Formula  Symmetry  Theory  Result
Ag2InVO5  P4mm  PBE  unit cell volume (Z = 1) 124.8 Å³; volume per atom 13.87 Å³
ZrTaRu2  P4/mmm  r2SCAN  unit cell volume 65.76 Å³; number of atoms in the cell 4
ErMoF$_6$  #149  r2SCAN+U  unit cell volume 119.2 Å³; number of formula units Z 1
ThSeF$_2$  #59  HSE06  unit cell volume (8 atoms) 138.2 Å³
inverse spinel Mg$_2$TiO$_4$  #74  r2SCAN  unit cell volume 299.6 Å³; number of atoms in the cell 28; volume per atom 10.70 Å³
C15 TaCo$_2$  #227  rVV10  unit cell volume (24 atoms) 309.4 Å³
MnRh$_2$Se$_4$  #227  r2SCAN+rVV10  unit cell volume (56 atoms) 1147 Å³
In$_4$NSb$_3$  #25  GAM  unit cell volume (8 atoms) 256.0 Å³; volume per atom 32.00 Å³
SnGeN2  I-42d  PBE  unit cell volume (16 atoms) 237.3 Å³; volume per atom 14.83 Å³
ThB$_2$C  #166  r2SCAN+rVV10  unit cell volume (hexagonal axes) 444.6 Å³; number of formula units Z 9
LaSbS$_2$F$_2$  #31  LDA  unit cell volume 212.3 Å³; number of formula units Z 2
K$_2$AcYSe$_4$  #10  r2SCAN  unit cell volume 255.4 Å³; number of atoms in the cell 8
ZrIrPtZn  #119  PBEsol  unit cell volume 124.8 Å³; number of atoms in the cell 8
Y$_3$Ag$_2$In  #123  PBEsol  unit cell volume (Z = 1) 143.3 Å³; volume per atom 23.88 Å³
pyrite-type IrSe$_2$  -  PBE  unit cell volume 226.1 Å³; number of formula units Z 4; volume per atom 18.84 Å³
Mn$_4$Co$_5$Pd  #123  r2SCAN  unit cell volume 119.7 Å³; number of formula units Z 1